orthorhombic In2Ga3P3TeSe2 (Pmm2) was studied in MS0, where its unit-cell volume equals 279.3 Å³ and its number of atoms in the cell equals 11.
inverse Heusler Fe2CoSi (F-43m) was studied in r2SCAN meta-GGA, where its cell volume (16 atoms) equals 172.5 Å³.
Within PET-OMAD-S+D3(BJ) (machine-learned potential), monoclinic Sn4PtS5Se5 (Cm) is found to have a volume of the unit cell (Z = 2) of 639.3 Å³ and a volume per atom of 21.31 Å³.
Within TM, SrMg2P2 (I4/mmm) is found to have a unit cell volume (10 atoms) of 220.0 Å³.
Within DFT (PBE), trigonal Nd2O2S (neodymium oxysulphide) (P-3m1) is found to have a unit cell volume (5 atoms) of 91.97 Å³.
GaAl3As2BiSb (Cm) was studied in PBEsol+D3(BJ), where its unit cell volume (Z = 2) equals 411.3 Å³.
gamma-copper monochloride was studied in SevenNet-0 (machine-learned potential), where its cell volume equals 158.6 Å³ and its number of formula units Z equals 4.
Within rev-vdW-DF2, hexagonal TaWSe4 (P-6m2) is found to have a cell volume V of 130.1 Å³ and a number of formula units Z of 1.